Simulation summary

beta-MoB$_2$, under biaxial strain of +0.5% in the (0001) plane by PET-OMat-S (machine-learned potential) → strain energy 0.883 meV per atom, average in-plane stress (tensile positive) 3.047 GPa